First-principles data

Sm3MnAlS7 [P63] by r2SCAN meta-GGA -> θ_CW without 4f moments -391 K, minimum magnon velocity v_min 1.5 km/s